First-principles data

r2SCAN meta-GGA run on Cu₄Sn₄Ti₃ (space group Immm), 119Sn nuclear gamma resonance (NGR) spectrum finished: average isomer shift relative to CaSnO₃ or SnO₂ = 1.61 mm/s
r2SCAN with HSE06 band edges run on AsNbO₅ (space group P4/n), missing O atom (VO), 2c position, (x, y, z) = (0.25, 0.25, 0.73), growth chemical potentials minimizing the defect's E_form (remark: further charges may be stable) finished: defect formation energy at mid-gap = 0.48 eV
HSE06 hybrid DFT run on CaCuGe₃Pd₂Sr (space group P1), +2% uniaxial strain parallel to [001] finished: volume = 20.5 Å^3/atom
r2SCAN meta-GGA run on NbRu₃Ta₆ (space group P2₁/m) finished: EFG Vzz (Nb) = 9.85 ×10²¹ V/m², electric field gradient asymmetry η at the niobium nucleus = 0.02, Nb quadrupolar coupling constant CQ (absolute value) = 76.2 MHz, highest ν_NQR(Nb) = 12.7 MHz